{"compound": "non-crystalline SiBCaON (26.8 at.% Si, 7.9 at.% B, 3 at.% Ca, 49.8 at.% O and 12.5 at.% N)", "method": "r2SCAN", "remark": "a learned potential made the glass", "low-frequency dielectric constant": 5.29}
{"compound": "non-crystalline Se-Te-As (19 at.% Te and 18 at.% As, balance Se)", "method": "r2SCAN", "remark": "a learned potential made the glass", "low-frequency dielectric constant": 13.527}
{"compound": "non-crystalline titanium tantalum lead oxide (Ta/(Ti+Ta+Pb) = 0.28, Pb/(Ti+Ta+Pb) = 0.05)", "method": "r2SCAN", "remark": "a learned potential made the glass", "low-frequency dielectric constant": 26.0}
{"compound": "amorphous Ge29Se66S5", "method": "r2SCAN", "remark": "a learned potential made the glass", "low-frequency dielectric constant": 8.082}
{"compound": "non-crystalline SiCaAlON (22.5 at.% Si, 14 at.% Ca, 3.6 at.% Al, 50.9 at.% O and 9 at.% N)", "method": "r2SCAN", "remark": "a learned potential made the glass", "low-frequency dielectric constant": 8.830}